DFT results

formula, space group, system, functional, remark, result
Pb1 U1(112) surface, I4_1/amd, terminated by Pb1 U1 over Pb1 U1, r2SCAN meta-GGA, -, outward displacement of the outermost Pb atoms relative to the slab centre -0.06 Å
ScIrSi, Pnma, -, r²SCAN+rVV10, -, mean atomic volume 15.8 Å3/atom
B1 Co2, I4/mcm, -, r2SCAN meta-GGA, -, "bare Drude plasma energy 4.32 eV; minimum principal-axis bare plasma energy ħω_p,min 3.88 eV; −ε_1/ε_2 at 633 nm 0.05; opaque-surface solar absorptance α_sol 40 %; visible light transmittance of a 10 nm film 23 %; mean imaginary part of the interband dielectric function from 800 to 2500 nm 41"
La1 Rh1 Sr1, P3m1, -, r²SCAN+rVV10, -, plasma energy 2.07 eV; root-mean-square Fermi velocity 3.84 ×10⁵ m/s; resistivity–mean free path product (ρλ) 46.8 ×10⁻¹⁶ Ω m²; minimum plasma frequency 2.02 eV; maximum plasma frequency 2.17 eV; ρλ product along the best axis 39.7 ×10⁻¹⁶ Ω m²
Bi3 Li2 Na1 S6, C2/m, -, r2SCAN meta-GGA, -, Bader volume averaged over Na sites 9.0 Å3; Bader volume averaged over Li sites 4.2 Å3; Bader volume averaged over Bi sites 21.5 Å3; Bader volume averaged over S sites 31.1 Å3
"amorphous germanium-antimony-selenium (38 at.% Ge, 26 at.% Sb and 36 at.% Se)", -, -, r²SCAN+rVV10, a learned potential made the glass, isochoric specific heat capacity from harmonic phonons at 100 K 0.205 J/(g K); isochoric specific heat capacity from harmonic phonons at 150 K 0.241 J/(g K); isochoric specific heat capacity from harmonic phonons at 200 K 0.258 J/(g K); isochoric specific heat capacity from harmonic phonons at 250 K 0.267 J/(g K); isochoric specific heat capacity from harmonic phonons at 300 K 0.272 J/(g K); isochoric specific heat capacity from harmonic phonons at 400 K 0.277 J/(g K)
digenite (Cu9S5), -, -, DFT (PBEsol), -, formation energy -0.12 eV/atom
Na2 O3 Pt1, Fddd, -, r2SCAN meta-GGA, -, d_NN(Pt–O) 2.05 Å; d_NN(Na–O) 2.25 Å